formula  space group  method  powder d [pm/V]  largest d with pump and harmonic polarised alike [pm/V]  Miller ratio [pm/V]
AgGaTeSe  I212121, orthorhombic  r2SCAN  69.7  95.2  0.146
BaLa4Si3O13  P63, hexagonal  r2SCAN  0.09  0.21  0.006
BaAgAuGeS4  C2, monoclinic  r2SCAN  18.4  33.0  0.129
AgAlGeSe4  I-4, tetragonal  r2SCAN  34.6  47.3  0.152
AgHgPS4  Pc  r2SCAN  34.9  54.7  0.198
Ca2GaRhO5  Cmc21, orthorhombic  r2SCAN  2.24  3.39  0.036
Ba3Ti2O7  Fmm2, orthorhombic  r2SCAN  6.70  10.9  0.115
KSr4(BO3)3  Ama2, orthorhombic  r2SCAN  0.49  0.84  0.068
AgCuAl2S4  I-42m  r2SCAN  4.48  6.12  0.045
Lu3TaO7  C2221, orthorhombic  r2SCAN  0.20  0.27  0.006
orthorhombic barium metagermanate  -  r2SCAN  0.30  0.41  0.033
orthorhombic lanthanum dititanate  Cmc21, orthorhombic  r2SCAN  6.49  10.8  0.091